DFT results

In4SeS3 in Pm by PBEsol → volume of the conventional unit cell 190.1 Å³, number of formula units Z 1, volume per atom 23.76 Å³
SnSe in P-6m2 by MS1 → unit cell volume 54.20 Å³, number of atoms in the cell 2
ordered Hf0.5Ti0.5Au5Zn4 in I4/mmm by MACE-MPA-0 (machine-learned potential) → unit cell volume (40 atoms) 665.8 Å³, volume per atom 16.65 Å³
Pr15YI16O80 in C2 by r2SCAN → unit cell volume (Z = 2) 3322 Å³
LaMg2Si2 in P-3m1 by BEEF-vdW → volume of the unit cell 123.8 Å³, number of formula units Z 1
V3Rh5 in Amm2 by r2SCAN → unit-cell volume 215.7 Å³, number of atoms in the cell 16
BaGa2Se2Te2 in Cccm by PBEsol → unit cell volume (28 atoms) 879.3 Å³
Li2RhO2F in P-3m1 by PET-OMat-S (machine-learned potential) → unit cell volume (6 atoms) 56.60 Å³, volume per atom 9.434 Å³
Ba3Sc(CO3)F7 in Cmcm by r2SCAN → volume of the conventional unit cell 922.2 Å³, number of formula units Z 4
Mg3Sn2Se2Te3 in C2/m by MACE-MPA-0 (machine-learned potential) → volume of the unit cell (Z = 2) 540.2 Å³
Co4PtNi in Pmm2 by PBEsol → unit-cell volume 67.86 Å³, number of atoms in the cell 6, volume per atom 11.31 Å³
LuAlB8 in Cmmm by PBE → unit cell volume 392.4 Å³, number of formula units Z 4, volume per atom 9.810 Å³
Bi2WO6 in C2/m by r2SCAN → unit cell volume 500.3 Å³, number of atoms in the cell 36
In2SbTe in P4/mmm by WC → cell volume V 112.9 Å³, number of atoms in the cell 4, volume per atom 28.24 Å³
Hf4N2O5 in I4cm by PBEsol → unit cell volume (88 atoms) 1016 Å³
Hf2VB6 in P6/mmm by PBEsol → cell volume V (9 atoms) 82.54 Å³, volume per atom 9.171 Å³
fluorite CdF2 in Fm-3m by PBEsol → unit cell volume (Z = 4) 157.1 Å³
GaAlSb2 in P3m1 by PET-OMAD-S (machine-learned potential) → volume of the conventional unit cell 115.3 Å³, number of formula units Z 1
BaTi2HfO6 in I-42m by SevenNet-0 (machine-learned potential) → unit cell volume (Z = 2) 241.9 Å³
Bi2TeS2 in R-3m by r2SCAN+rVV10 → volume of the conventional unit cell (hexagonal axes) 433.9 Å³, number of atoms in the cell 15
K2LaBrF4 in P4/mmm by PBEsol → unit cell volume 160.9 Å³, number of atoms in the cell 8
NbMoPt6Zn4 in I4/mmm by r2SCAN-L → cell volume 359.8 Å³, number of formula units Z 2, volume per atom 14.99 Å³
BiIn11W12O48 in Cmmm by r2SCAN+U → conventional cell volume 1764 Å³, number of atoms in the cell 144
RbK2Bi in Fm-3m by HSE06 → conventional cell volume (16 atoms) 664.2 Å³
Sc4B in R-3m by r2SCAN → unit cell volume (hexagonal axes) 607.2 Å³, number of atoms in the cell 30
TiVO4 in P-421m by PET-OMat-S (machine-learned potential) → cell volume V 125.9 Å³, number of atoms in the cell 12
Y11Ag4In9 in Cmmm by r2SCAN → volume of the unit cell (Z = 2) 1215 Å³
KTl2TmF6 in P21/c by r2SCAN → volume of the conventional unit cell 383.4 Å³, number of formula units Z 2
Pb2ZrO6 in Pbcn by r2SCAN → unit cell volume (36 atoms) 478.8 Å³, volume per atom 13.30 Å³
InSbSe3 in R3m by vdW-DF-cx → conventional cell volume (hexagonal axes) 387.1 Å³, number of formula units Z 3
thortveitite (Sc2Si2O7) in C2/m by r2SCAN → unit-cell volume (22 atoms) 253.1 Å³
Cs5SnP3 in Pnma by r2SCAN → volume of the unit cell (36 atoms) 1441 Å³